Computed values

With GGA-PBEsol, we obtain for monoclinic Sr$_{2}$Ca$_{2}$Si$_{3}$GeN$_{4}$ [Pm] a mean distance from Ge to its nearest neighbour of 1.859 Å and a mean distance from Si to its nearest neighbour of 1.713 Å.